Computed values

[r²SCAN+rVV10 shifted to the HSE06 gap] Ba4SbAsBr2 in P2/m, no. 10: refractive index at long wavelengths = 2.45, electronic permittivity = 6.00, refractive index at 589 nm = 2.78, birefringence at long wavelengths = 0.037, birefringence at 589 nm = 0.090, onset of direct absorption at 1 per μm = 1.59 eV
[r²SCAN shifted to the HSE06 gap with spin–orbit coupling] Cs3Bi2Br9 (caesium bismuth bromide) in P-3m1, no. 164: refractive index at long wavelengths = 2.12, electronic permittivity = 4.51, refractive index at 589 nm = 2.37, birefringence at long wavelengths = 0.001, birefringence at 589 nm = 0.016, onset of direct absorption at 1 per μm = 2.42 eV
[r²SCAN shifted to the HSE06 gap] cubic rubidium hexafluorotitanate(IV) in Fm-3m, no. 225: refractive index at long wavelengths = 1.48, electronic permittivity = 2.20, refractive index at 589 nm = 1.50, Abbe number = 62, onset of direct absorption at 1 per μm = 7.40 eV, theoretical onset above band gap = 0.08 eV
[r²SCAN shifted to the HSE06 gap] AgSn4(PO4)6 in P-1, no. 2: refractive index at long wavelengths = 1.87, electronic permittivity = 3.51, refractive index at 589 nm = 1.56, birefringence at long wavelengths = 0.253, birefringence at 589 nm = 0.208, onset of direct absorption at 1 per μm = 1.33 eV
[r²SCAN+U shifted to the HSE06 gap] BiVO3 in P2_1/c, no. 14: refractive index at long wavelengths = 2.50, electronic permittivity = 6.25, refractive index at 589 nm = 2.65, birefringence at long wavelengths = 0.105, birefringence at 589 nm = 0.183, onset of direct absorption at 1 per μm = 2.76 eV
[r²SCAN shifted to the HSE06 gap] layered double perovskite La2CuSnO6: refractive index at long wavelengths = 2.09, electronic permittivity = 4.36, refractive index at 589 nm = 2.16, birefringence at long wavelengths = 0.156, birefringence at 589 nm = 0.217, Abbe number = 18
[r²SCAN shifted to the HSE06 gap] La2Zr2O5S2 in I4/mmm, no. 139: refractive index at long wavelengths = 2.20, electronic permittivity = 4.83, refractive index at 589 nm = 2.27, birefringence at long wavelengths = 0.009, birefringence at 589 nm = 0.015, Abbe number = 23
[r²SCAN shifted to the HSE06 gap] Tm6SeO12 in R-3: refractive index at long wavelengths = 1.93, electronic permittivity = 3.73, refractive index at 589 nm = 1.96, birefringence at long wavelengths = 0.011, birefringence at 589 nm = 0.008, Abbe number = 42
[r²SCAN shifted to the HSE06 gap] Rb3KZn2Sn2 in Pm, no. 6: refractive index at long wavelengths = 3.06, electronic permittivity = 9.34, refractive index at 589 nm = 4.27, birefringence at long wavelengths = 0.606, birefringence at 589 nm = 1.566, onset of direct absorption at 1 per μm = 1.00 eV
[r²SCAN shifted to the HSE06 gap] BiScF6 in R-3, no. 148: refractive index at long wavelengths = 1.55, electronic permittivity = 2.40, refractive index at 589 nm = 1.57, birefringence at long wavelengths = 0.005, birefringence at 589 nm = 0.006, Abbe number = 46
[r²SCAN+rVV10 shifted to the HSE06 gap] Cs2AgGaCl6 in Fm-3m: refractive index at long wavelengths = 1.88, electronic permittivity = 3.55, refractive index at 589 nm = 1.94, onset of direct absorption at 1 per μm = 3.05 eV, theoretical onset above band gap = 0.75 eV, onset of direct absorption at 10 per μm = 4.17 eV
[r²SCAN+rVV10 shifted to the HSE06 gap] K3Sc3US8 in R-3m, no. 166: refractive index at long wavelengths = 2.20, electronic permittivity = 4.83, refractive index at 589 nm = 2.33, birefringence at long wavelengths = 0.206, birefringence at 589 nm = 0.318, onset of direct absorption at 1 per μm = 2.41 eV
[r²SCAN+U shifted to the HSE06 gap] TlW2MoO8 in P-3m1, no. 164: refractive index at long wavelengths = 2.05, electronic permittivity = 4.19, refractive index at 589 nm = 2.15, birefringence at long wavelengths = 0.006, birefringence at 589 nm = 0.030, Abbe number = 12
[r²SCAN shifted to the HSE06 gap] Na4OsO5 in I4, no. 79: refractive index at long wavelengths = 2.24, electronic permittivity = 5.01, birefringence at long wavelengths = 0.410, birefringence at 589 nm = 0.977, onset of direct absorption at 1 per μm = 1.68 eV, theoretical onset above band gap = 0.07 eV
[r²SCAN shifted to the HSE06 gap] RbK3H4 in I4/mmm, no. 139: refractive index at long wavelengths = 1.59, electronic permittivity = 2.52, refractive index at 589 nm = 1.63, birefringence at long wavelengths = 0.002, birefringence at 589 nm = 0.002, Abbe number = 18
[r²SCAN shifted to the HSE06 gap] BaBiBO4 (barium bismuth oxyborate) in P2_1/m, no. 11: refractive index at long wavelengths = 2.00, electronic permittivity = 4.01, refractive index at 589 nm = 2.05, birefringence at long wavelengths = 0.041, birefringence at 589 nm = 0.048, Abbe number = 27
[r²SCAN shifted to the HSE06 gap] TaO(AsO4) in Pnma: refractive index at long wavelengths = 1.81, electronic permittivity = 3.28, refractive index at 589 nm = 1.85, birefringence at long wavelengths = 0.067, birefringence at 589 nm = 0.078, Abbe number = 31
[r²SCAN+rVV10 shifted to the HSE06 gap] C18H26N2O10P2 in P-1: refractive index at long wavelengths = 1.65, electronic permittivity = 2.74, refractive index at 589 nm = 1.68, birefringence at long wavelengths = 0.214, birefringence at 589 nm = 0.233, Abbe number = 40
[r²SCAN+rVV10 shifted to the HSE06 gap] Cs2Ag2PaSe4 in C2/m, no. 12: refractive index at long wavelengths = 2.31, electronic permittivity = 5.35, refractive index at 589 nm = 2.43, birefringence at long wavelengths = 0.145, birefringence at 589 nm = 0.173, onset of direct absorption at 1 per μm = 2.40 eV
[r²SCAN+U+rVV10 shifted to the HSE06 gap] FeH2Br5 in P2_1/m, no. 11: refractive index at long wavelengths = 1.84, electronic permittivity = 3.39, refractive index at 589 nm = 1.98, birefringence at long wavelengths = 0.118, birefringence at 589 nm = 0.195, onset of direct absorption at 1 per μm = 2.62 eV
[r²SCAN shifted to the HSE06 gap] Ba2YV3O11 in P2_1/c, no. 14: refractive index at long wavelengths = 1.96, electronic permittivity = 3.85, refractive index at 589 nm = 2.01, birefringence at long wavelengths = 0.066, birefringence at 589 nm = 0.070, Abbe number = 30
[r²SCAN+rVV10 shifted to the HSE06 gap] KPtPS4 in I4/mcm: refractive index at long wavelengths = 2.15, electronic permittivity = 4.62, refractive index at 589 nm = 2.24, birefringence at long wavelengths = 0.456, birefringence at 589 nm = 0.547, Abbe number = 16
[r²SCAN shifted to the HSE06 gap] RbLu2CuSe3S in Cmcm: refractive index at long wavelengths = 2.48, electronic permittivity = 6.15, refractive index at 589 nm = 2.67, birefringence at long wavelengths = 0.091, birefringence at 589 nm = 0.125, onset of direct absorption at 1 per μm = 2.33 eV
[r²SCAN+rVV10 shifted to the HSE06 gap] Na3SmSc2Te6 in C2/m: refractive index at long wavelengths = 2.72, electronic permittivity = 7.41, refractive index at 589 nm = 3.25, birefringence at long wavelengths = 0.244, birefringence at 589 nm = 0.588, onset of direct absorption at 1 per μm = 2.26 eV